Bi3AgO6 (P2/m) | HSE06 | calculated band gap: 1.48 eV
InNaSe2 (R-3m), on the r2SCAN structure | PBEsol-1/2 | calculated band gap: 2.26 eV
CeLi3Sb2 (P-3m1) | HSE06 | calculated band gap: 0.50 eV
Ga2InBSb4 (Pm) | PBEsol | calculated band gap: 0.00 eV
SnCaCs2Br6 (Fm-3m) | HSE06 | calculated band gap: 3.87 eV
PuSrCl4 (C2/c) | r²SCAN+rVV10 | calculated band gap: 0.63 eV
Y2TiPd3Ga4 (P-4m2) | r2SCAN | calculated band gap: 0.00 eV
SnSrSe2 (Cm) | GW (G0W0@r²SCAN) | calculated band gap: 0.92 eV
NiCoZr2 (Amm2), -3% uniaxial strain along [001] | vdW-DF3-opt1 | calculated band gap: 0.00 eV
InY2K3S6 (C2/m) | HSE06 | calculated band gap: 2.99 eV
stillwellite-type CaBPO5 | HSE06 | calculated band gap: 7.38 eV
KNaB2H8 (R-3m) | HSE06 | calculated band gap: 7.68 eV